- trigonal ordered ZnSe₀.₅S₀.₅ (P3m1): r²SCAN+D3(BJ)-ATM cell volume 167.2 Å³, number of atoms in the cell 8
- orthorhombic CrCo₂ (Immm): MACE-MPA-0 (machine-learned potential) cell volume (6 atoms) 64.34 Å³